Mn2SiO4 (Pnma); MS2; cell volume: 321.2 Å³; number of atoms in the cell: 28
TiSn2HfS8 (No. 12); rMS-RPBEl; cell volume: 566.0 Å³; number of formula units Z: 2
AuHoO2 (No. 194); r2SCAN; cell volume: 129.5 Å³; number of atoms in the cell: 8; volume per atom: 16.19 Å³
GaInNAs (No. 156); PET-OMat-S (machine-learned potential); cell volume: 158.3 Å³; number of formula units Z: 2
Cs2V5O13 (I4mm); r2SCAN+U; cell volume (Z = 2): 715.2 Å³; volume per atom: 17.88 Å³
ZnTe (P6422); HSE06+D3; cell volume (6 atoms): 148.4 Å³
SnSr2Se3 (No. 44); r2SCAN+rVV10; cell volume (12 atoms): 355.3 Å³
Au5Y (No. 189); HISS; cell volume (6 atoms): 114.4 Å³
AuBi6Ag7Cs14Cl42 (No. 2); HSEsol; cell volume: 2130 Å³; number of formula units Z: 1
Sn2TiZr5 (No. 139); HSE12s; cell volume: 345.0 Å³; number of atoms in the cell: 16; volume per atom: 21.56 Å³
rock-salt CsF (No. 225); PBE; cell volume (8 atoms): 228.0 Å³
beta-NaN3; PET-OMAD-S (machine-learned potential); cell volume (hexagonal axes, 12 atoms): 175.8 Å³; volume per atom: 14.65 Å³